Q: What does HSE06 hybrid DFT give for Cr2Am(P2O7)2 (space group P-1, triclinic)?
A: The theoretical direct band gap is 1.81 eV.